Calculated properties

According to r²SCAN + SOC, B2 TlBr has a valence-band spin-splitting energy of 0.00 meV, a linear spin-splitting coefficient for holes of 0.00 eV Å, a spin splitting of the conduction band of 0.00 meV and a conduction-band spin-splitting constant α of 0.00 eV Å.
At the r²SCAN + SOC level, C₁₄H₈Cl₄N₂OS in P-1 shows a valence-band spin-splitting energy of 0.00 meV, a linear spin-splitting coefficient for holes of 0.00 eV Å, a spin splitting of the conduction band of 0.00 meV and a conduction-band spin-splitting constant α of 0.00 eV Å.
At the r²SCAN + SOC level, Ag₅LiBr₆ in P3m1 shows a valence-band spin-splitting energy of 0.00 meV and a spin splitting of the conduction band of 0.00 meV.
At the r²SCAN + SOC level, YBaLiBr₆ in P-31c shows a valence-band spin-splitting energy of 0.00 meV, a linear spin-splitting coefficient for holes of 0.00 eV Å, a spin splitting of the conduction band of 0.00 meV and a conduction-band spin-splitting constant α of 0.00 eV Å.
According to r²SCAN + SOC, ZnAu₂(CN)₈·8H₂O in P-1 has a valence-band spin-splitting energy of 0.00 meV, a linear spin-splitting coefficient for holes of 0.00 eV Å, a spin splitting of the conduction band of 0.00 meV and a conduction-band spin-splitting constant α of 0.00 eV Å.
At the r²SCAN + SOC level, BeK₄P₂ in R-3m shows a valence-band spin-splitting energy of 0.00 meV, a linear spin-splitting coefficient for holes of 0.00 eV Å, a spin splitting of the conduction band of 0.00 meV and a conduction-band spin-splitting constant α of 0.00 eV Å.
At the r²SCAN + SOC level, Ba5NbN5 in Pbcm shows a valence-band spin-splitting energy of 0.00 meV, a linear spin-splitting coefficient for holes of 0.00 eV Å, a spin splitting of the conduction band of 0.00 meV and a conduction-band spin-splitting constant α of 0.00 eV Å.
At the r²SCAN + SOC level, ZrCs₂Br₂F₄ in I4/mmm shows a valence-band spin-splitting energy of 0.00 meV, a linear spin-splitting coefficient for holes of 0.00 eV Å, a spin splitting of the conduction band of 0.00 meV and a conduction-band spin-splitting constant α of 0.00 eV Å.
According to r²SCAN + SOC, Pd₂PoO₄ in I4₁/a has a valence-band spin-splitting energy of 0.00 meV, a linear spin-splitting coefficient for holes of 0.00 eV Å, a spin splitting of the conduction band of 0.00 meV and a conduction-band spin-splitting constant α of 0.00 eV Å.
According to r²SCAN + SOC, C₁₈H₁₇FO₄ in P-1 has a valence-band spin-splitting energy of 0.00 meV, a linear spin-splitting coefficient for holes of 0.00 eV Å, a spin splitting of the conduction band of 0.00 meV and a conduction-band spin-splitting constant α of 0.00 eV Å.
According to r²SCAN + SOC, MgBi₂Se₄ in R-3m has a valence-band spin-splitting energy of 0.00 meV, a linear spin-splitting coefficient for holes of 0.00 eV Å, a spin splitting of the conduction band of 0.00 meV and a conduction-band spin-splitting constant α of 0.00 eV Å.
At the r²SCAN + SOC level, ScBaIO₆ in P312 shows a valence-band spin-splitting energy of 0.00 meV and a spin splitting of the conduction band of 0.00 meV.
According to r²SCAN + SOC, NaGaTeS in I212121 has a valence-band spin-splitting energy of 12 meV, a linear spin-splitting coefficient for holes of 0.24 eV Å and a spin splitting of the conduction band of 0.00 meV.
At the r²SCAN + SOC level, Hg(ClO4)2·6H2O in P-3m1 shows a valence-band spin-splitting energy of 0.00 meV, a linear spin-splitting coefficient for holes of 0.00 eV Å, a spin splitting of the conduction band of 0.00 meV and a conduction-band spin-splitting constant α of 0.00 eV Å.
According to r²SCAN + SOC, Cs₂TiI₆O₁₈ in R-3 has a valence-band spin-splitting energy of 0.00 meV, a linear spin-splitting coefficient for holes of 0.00 eV Å, a spin splitting of the conduction band of 0.00 meV and a conduction-band spin-splitting constant α of 0.00 eV Å.
At the r²SCAN + SOC level, Sr3Br5Cl in P2/m shows a valence-band spin-splitting energy of 0.00 meV, a linear spin-splitting coefficient for holes of 0.00 eV Å, a spin splitting of the conduction band of 0.00 meV and a conduction-band spin-splitting constant α of 0.00 eV Å.